DFT results

formula & space group & method & result \\
\hline
NiBaNaGe & Cmcm & r²SCAN & solar absorptance of a flat surface 43 %; −ε$_{1}$/ε$_{2}$ at 633 nm 0.49; reflectance at 633 nm 50 %; luminous transmittance in daylight (10 nm film) 54 %; polarised reflectance contrast ΔR at 633 nm 3 points; imaginary part of the interband dielectric function averaged over 800–2500 nm 27.3 \\
In$_{2}$Sr$_{4}$N & I4$_{1}$/amd & r2SCAN+rVV10 & solar absorptance of a flat surface 54 %; −ε$_{1}$/ε$_{2}$ at 1064 nm 0.00; reflectance at 1064 nm 44 %; luminous transmittance in daylight (10 nm film) 31 %; polarised reflectance contrast ΔR at 1064 nm 9 points; E$_{p}$,mid/E$_{p}$,max of the three principal plasma energies 1 \\
Pd$_{2}$MgSb & Fm$\bar{3}$m & r²SCAN & solar absorptance of a flat surface 43 %; −ε$_{1}$/ε$_{2}$ at 633 nm 0.00; reflectance at 633 nm 39 %; luminous transmittance in daylight (10 nm film) 27 %; polarised reflectance contrast ΔR at 633 nm 0 points; E$_{p}$,mid/E$_{p}$,max of the three principal plasma energies 1 \\
BaGe$_{3}$ & P6$_{3}$/mmc & r²SCAN & solar absorptance of a flat surface 47 %; −ε$_{1}$/ε$_{2}$ at 555 nm 0.00; reflectance at 555 nm 53 %; polarised reflectance contrast ΔR at 555 nm 32 points; E$_{p}$,mid/E$_{p}$,max of the three principal plasma energies 0.28 \\
ThGe$_{2}$ & Cmcm & r²SCAN & solar absorptance of a flat surface 43 %; −ε$_{1}$/ε$_{2}$ at 300 nm 0.15; reflectance at 300 nm 49 %; luminous transmittance in daylight (10 nm film) 25 %; polarised reflectance contrast ΔR at 300 nm 7 points; E$_{p}$,mid/E$_{p}$,max of the three principal plasma energies 0.89 \\
ThPd2Si2 & I4/mmm & r²SCAN & solar absorptance of a flat surface 46 %; −ε$_{1}$/ε$_{2}$ at 633 nm 0.00; reflectance at 633 nm 49 %; luminous transmittance in daylight (10 nm film) 27 %; polarised reflectance contrast ΔR at 633 nm 3 points; imaginary part of the interband dielectric function averaged over 800–2500 nm 21.8 \\
Cu2NiSn & F-43m & r2SCAN+rVV10 & solar absorptance of a flat surface 34 %; −ε$_{1}$/ε$_{2}$ at 800 nm 1.27 \\
GaPtPd & Pnma & r²SCAN & solar absorptance of a flat surface 38 %; −ε$_{1}$/ε$_{2}$ at 633 nm 0.39; reflectance at 633 nm 63 %; luminous transmittance in daylight (10 nm film) 24 %; polarised reflectance contrast ΔR at 633 nm 7 points; imaginary part of the interband dielectric function averaged over 800–2500 nm 36.4 \\
Th$_{2}$B & R$\bar{3}$m & r²SCAN & solar absorptance of a flat surface 35 %; −ε$_{1}$/ε$_{2}$ at 633 nm 0.24; reflectance at 633 nm 62 %; polarised reflectance contrast ΔR at 633 nm 8 points; E$_{p}$,mid/E$_{p}$,max of the three principal plasma energies 1 \\
AlAuSi & F$\bar{4}$3m & r2SCAN+rVV10 & solar absorptance of a flat surface 49 %; −ε$_{1}$/ε$_{2}$ at 633 nm 0.00; reflectance at 633 nm 42 %; luminous transmittance in daylight (10 nm film) 30 %; polarised reflectance contrast ΔR at 633 nm 0 points; imaginary part of the interband dielectric function averaged over 800–2500 nm 15.0 \\
AlY$_{2}$Si$_{2}$ & Immm & r²SCAN & solar absorptance of a flat surface 48 %; −ε$_{1}$/ε$_{2}$ at 532 nm 0.00; reflectance at 532 nm 51 %; luminous transmittance in daylight (10 nm film) 23 %; polarised reflectance contrast ΔR at 532 nm 10 points \\
AlLi$_{2}$Ge$_{3}$ & P$\bar{4}$m2 & r²SCAN & solar absorptance of a flat surface 52 %; −ε$_{1}$/ε$_{2}$ at 250 nm 0.89; reflectance at 250 nm 64 %; luminous transmittance in daylight (10 nm film) 24 %; polarised reflectance contrast ΔR at 250 nm 1 points; E$_{p}$,mid/E$_{p}$,max of the three principal plasma energies 1 \\
PdCaSr$_{3}$ & Pm$\bar{3}$m & r²SCAN & solar absorptance of a flat surface 34 %; −ε$_{1}$/ε$_{2}$ at 633 nm 1.93; reflectance at 633 nm 75 %; luminous transmittance in daylight (10 nm film) 65 %; polarised reflectance contrast ΔR at 633 nm 0 points; imaginary part of the interband dielectric function averaged over 800–2500 nm 31.0 \\
Pb$_{13}$Ca$_{4}$NaSb$_{2}$ & P4/m & r²SCAN & solar absorptance of a flat surface 20 %; −ε$_{1}$/ε$_{2}$ at 532 nm 1.63; reflectance at 532 nm 80 %; luminous transmittance in daylight (10 nm film) 22 %; polarised reflectance contrast ΔR at 532 nm 2 points; E$_{p}$,mid/E$_{p}$,max of the three principal plasma energies 1 \\
ZnPtSr & Pnma & r²SCAN & solar absorptance of a flat surface 44 %; −ε$_{1}$/ε$_{2}$ at 633 nm 0.00; reflectance at 633 nm 51 %; luminous transmittance in daylight (10 nm film) 26 % \\
InNi$_{2}$Ti$_{2}$ & P4/mbm & r2SCAN+rVV10 & solar absorptance of a flat surface 41 %; −ε$_{1}$/ε$_{2}$ at 1064 nm 0.00; reflectance at 1064 nm 63 %; luminous transmittance in daylight (10 nm film) 18 %; polarised reflectance contrast ΔR at 1064 nm 6 points \\